First-principles data

| compound | symmetry | system | theory | remark | result |
|---|---|---|---|---|---|
| AgCoS2 | No. 166 | hole-type charge carriers | HSE06 + SOC | - | maximum S²σ/τ at room temperature 7.3 ×10¹⁰ W/(m K² s); maximum S²σ/τ at 600 K 22 ×10¹⁰ W/(m K² s); maximum S²σ/τ at 900 K 39 ×10¹⁰ W/(m K² s) |
| BaTi2O5 | No. 62 | hole-type charge carriers | r2SCAN + SOC | The holes are so heavy that they may hop rather than move in bands, which the calculation assumes | maximum S²σ/τ at room temperature 15 ×10¹⁰ W/(m K² s); maximum S²σ/τ at 600 K 20 ×10¹⁰ W/(m K² s); maximum S²σ/τ at 900 K 22 ×10¹⁰ W/(m K² s) |
| AgZn2InTe4 | No. 121 | hole-type charge carriers | HSE06 + SOC | - | maximum S²σ/τ at room temperature 5.6 ×10¹⁰ W/(m K² s); maximum S²σ/τ at 600 K 16 ×10¹⁰ W/(m K² s); maximum S²σ/τ at 900 K 30 ×10¹⁰ W/(m K² s) |
| Ba4InSbO8 | No. 65 | electron carriers | HSE06 + SOC | - | maximum S²σ/τ at room temperature 2.5 ×10¹⁰ W/(m K² s); maximum S²σ/τ at 600 K 7.0 ×10¹⁰ W/(m K² s); maximum S²σ/τ at 900 K 13 ×10¹⁰ W/(m K² s) |
| InAl2As3 | Cc | electrons | HSE06 + SOC | - | maximum S²σ/τ at room temperature 13 ×10¹⁰ W/(m K² s); maximum S²σ/τ at 600 K 43 ×10¹⁰ W/(m K² s); maximum S²σ/τ at 900 K 82 ×10¹⁰ W/(m K² s) |
| GaAl7N8 | No. 8 | hole-type charge carriers | HSE06 + SOC | - | maximum power factor divided by relaxation time at room temperature with a Seebeck coefficient magnitude of at least 100 μV/K 6.8 ×10¹⁰ W/(m K² s) |
| beta-Li3TaO4 | C2/c | electrons | HSE06 + SOC | - | maximum S²σ/τ at room temperature 11 ×10¹⁰ W/(m K² s); maximum S²σ/τ at 600 K 19 ×10¹⁰ W/(m K² s); maximum S²σ/τ at 900 K 21 ×10¹⁰ W/(m K² s) |
| costibite CoSbS | - | electron carriers | r2SCAN + SOC | The undoped crystal's own electrons and holes change the coefficient by 10 μV/K or more up to 10²⁰ per cm³ at 300 K, up to 10²⁰ at 600 K and up to 10²¹ at 900 K, and the second set's often at heavier doping and lower temperature too. Those values, of which some even have their sign reversed, hang on the overlap, and on giving electrons and holes the same relaxation time. r2SCAN can close a real gap. HSE06 gives these bands a gap of 0.58 eV | maximum power factor divided by relaxation time at room temperature with a Seebeck coefficient magnitude of at least 100 μV/K 6.5 ×10¹⁰ W/(m K² s) |
| RbTlO2 | No. 166 | electron carriers | HSE06 + SOC | - | maximum S²σ/τ at room temperature 2.3 ×10¹⁰ W/(m K² s); maximum S²σ/τ at 600 K 6.2 ×10¹⁰ W/(m K² s); maximum S²σ/τ at 900 K 11 ×10¹⁰ W/(m K² s) |
| scheelite-type NdAsO4 | - | hole-type charge carriers | r2SCAN + SOC | The holes are so heavy that they may hop rather than move in bands, which the calculation assumes | maximum S²σ/τ at room temperature 19 ×10¹⁰ W/(m K² s); maximum S²σ/τ at 600 K 28 ×10¹⁰ W/(m K² s); maximum S²σ/τ at 900 K 31 ×10¹⁰ W/(m K² s) |
| CsAl(SO4)2 | No. 164 | electron carriers | HSE06 + SOC | - | maximum S²σ/τ at room temperature 3.0 ×10¹⁰ W/(m K² s); maximum S²σ/τ at 600 K 8.3 ×10¹⁰ W/(m K² s); maximum S²σ/τ at 900 K 15 ×10¹⁰ W/(m K² s) |
| Li2Ti6O13 | No. 12 | hole-type charge carriers | HSE06 + SOC | The holes are so heavy that they may hop rather than move in bands, which the calculation assumes | maximum S²σ/τ at room temperature 8.8 ×10¹⁰ W/(m K² s) |
| SrZrSi3O9 | No. 188 | electron carriers | HSE06 + SOC | - | maximum S²σ/τ at room temperature 6.0 ×10¹⁰ W/(m K² s); maximum S²σ/τ at 600 K 14 ×10¹⁰ W/(m K² s); maximum S²σ/τ at 900 K 19 ×10¹⁰ W/(m K² s) |
| AgSc(CO3)2 | No. 15 | hole-type charge carriers | r2SCAN + SOC | The holes are so heavy that they may hop rather than move in bands, which the calculation assumes | maximum S²σ/τ at room temperature 7.2 ×10¹⁰ W/(m K² s); maximum S²σ/τ at 600 K 6.4 ×10¹⁰ W/(m K² s); maximum S²σ/τ at 900 K 5.5 ×10¹⁰ W/(m K² s) |
| Zr3Ni4Sb2As2 | No. 121 | electron carriers | r2SCAN + SOC | The undoped crystal's own electrons and holes change the coefficient by 10 μV/K or more up to 10¹⁸ per cm³ at 600 K and up to 10¹⁹ at 900 K, and the second set's often at heavier doping and lower temperature too. Those values hang on the gap, and on giving electrons and holes the same relaxation time. r2SCAN usually makes a gap too narrow. HSE06 gives these bands a gap of 0.75 eV | maximum power factor divided by relaxation time at room temperature with a Seebeck coefficient magnitude of at least 100 μV/K 13 ×10¹⁰ W/(m K² s) |
| Al2Te5 | No. 87 | hole-type charge carriers | HSE06 + SOC | - | maximum S²σ/τ at room temperature 36 ×10¹⁰ W/(m K² s); maximum S²σ/τ at 600 K 63 ×10¹⁰ W/(m K² s); maximum S²σ/τ at 900 K 75 ×10¹⁰ W/(m K² s) |